| Compound | Symmetry | Case | Method | Remark | Result |
|---|---|---|---|---|---|
| Ca2Rh4PdSb3 | P-4m2 | - | DFT-r2SCAN | - | C11 138 GPa; C12 83.8 GPa; C13 115 GPa; C33 171 GPa; C44 28.7 GPa; C66 40.6 GPa |
| NdCd6 | P4/mmm | - | r²SCAN, with independent particles | - | film k at 193 nm 1.71; Re(ñ) of the film at 193 nm 0.44 |
| CrSn2F6 | P-1 | - | r²SCAN+U+rVV10 | - | average chromium spin moment with its induced spin polarisation included 4 μB |
| Sc3HfNi4 | I4/mmm | - | DFT-r2SCAN | - | principal EFG component V_zz at the Ni site -0.15 ×10²¹ V/m²; quadrupole asymmetry parameter for nickel 0.42; Ni quadrupolar coupling constant C_Q (absolute value) 0.578 MHz; highest-frequency Ni NQR line 0.297 MHz |
| Y3Sc2InN6 | P4mm | neutral Sc on the Y site (ScY) (site 1 of 3), 48-atom simulation cell, with respect to the elemental phases | PET-OMat-S (machine-learned potential) | - | formation energy -0.26 eV |
| GdHICl | P63mc | - | r²SCAN+rVV10 | - | energy above hull (E_hull) 12 meV atom⁻¹; cohesive energy per atom 4.07 eV per atom; density ρ 5.67 g/cm³; heat of formation with spin-orbit effects included -1.718 eV per atom |
| HgInBF4 | C2/m | - | r²SCAN with spin–orbit coupling | - | r2SCAN-calculated gap including spin-orbit effects 0.87 eV |
| BaIr2Zn | R3m | - | DFT-r2SCAN | - | ħω_p 4.15 eV; Fermi-surface rms average of v_F 5.28 ×10⁵ m/s; resistivity–mean free path product (ρλ) 18.2 ×10⁻¹⁶ Ω m²; plasma frequency along the direction where it is lowest 1.71 eV; max. plasma freq. 4.94 eV; product of bulk resistivity and mean free path (ρ_0λ) along the optimal axis 12.8 ×10⁻¹⁶ Ω m² |
| A15 V3Ge | - | Ca substituting for vanadium (Ca_V), 1/24 substitution | DFT-HSE06 | - | electronic DOS in a window of about ±0.4 eV centered on the Fermi energy 0.642 states/eV per atom |
| BaMoO4 | P21/m | H at an interstitial site (H_i), Δμ at the growth limit of lowest defect ΔH_f | r²SCAN with HSE06 band edges | further charges may be stable | defect formation energy with E_F halfway between the VBM and CBM 0.72 eV |
| ScCo3Ge3 | C2/m | - | DFT-r2SCAN | - | cell volume per atom 13.6 Å^3/atom |
| SrCa2Pt9 | R-3m | - | DFT-r2SCAN | - | reflectivity (450 nm) 56 %; reflectivity (550 nm) 64 %; reflectivity (633 nm) 64 %; reflectivity (650 nm) 64 % |
| Hf3ZrRu4Co16 | P-43m | - | PET-OMat-S (machine-learned potential) | - | formation enthalpy -0.18 eV per atom |
| realgar (As4S4) | P21/c | - | DFT-HSE06 | - | theoretical minimum direct energy gap 2.55 eV |
| Ac2UO6 | Immm | - | DFT-r2SCAN | - | mean net atomic charge of Ac from Bader analysis 2.29 e; mean net atomic charge of U from Bader analysis 2.97 e; mean net atomic charge of O from Bader analysis -1.26 e |
| Ba2In6BiSb | Amm2 | - | rMS-RPBEl | doubtful: it includes the strain energy of another functional's geometry | formation enthalpy -0.37 eV per atom |